DFT results

According to PET-OMat-S (machine-learned potential), Hg$_2$Ca$_2$AsSb (P4mm) has a cell volume V of 189.0 Å³ and a number of formula units Z of 1.
At the DFT (LDA) level, Bi$_2$Ti$_4$O$_{11}$ (C2/m) shows a unit cell volume (Z = 2) of 401.2 Å³.
According to r²SCAN+U, K11Co13O24 (P1) has a unit-cell volume of 703.7 Å³ and a number of atoms in the cell of 48.
At the TM level, MnCo$_2$ (Fd$\bar{3}$m) shows a volume of the unit cell (24 atoms) of 283.7 Å³ and a volume per atom of 11.82 Å³.
According to PET-OMAD-S (machine-learned potential), Zn$_3$CdO$_4$ (Pm$\bar{3}$m) has a volume of the conventional unit cell of 85.54 Å³ and a number of formula units Z of 1.
At the DFT-r2SCAN level, D022 VPt3 (I4/mmm) shows a unit cell volume of 117.9 Å³ and a number of atoms in the cell of 8.
According to DFT-PBEsol, YScB$_4$ (Pmmm) has a unit cell volume of 65.18 Å³, a number of atoms in the cell of 6 and a volume per atom of 10.86 Å³.
At the PET-OMAD-S (machine-learned potential) level, Al$_4$NAs$_2$Sb (Pmm2) shows a volume of the conventional unit cell (8 atoms) of 160.6 Å³ and a volume per atom of 20.07 Å³.
At the SevenNet-0 (machine-learned potential) level, TmZn$_2$ (Imma) shows a cell volume of 234.4 Å³, a number of atoms in the cell of 12 and a volume per atom of 19.53 Å³.
At the DFT-r2SCAN level, BaH2 (P63/mmc) shows a volume of the conventional unit cell of 102.3 Å³ and a number of formula units Z of 2.
According to DFT-HSE06, SrCu6HgIn6O14 (R-3) has a volume of the unit cell (hexagonal axes, Z = 3) of 1209 Å³.
At the r²SCAN+rVV10 level, RbBi$_2$IF$_6$ (C2/m) shows a volume of the conventional unit cell (Z = 2) of 373.6 Å³.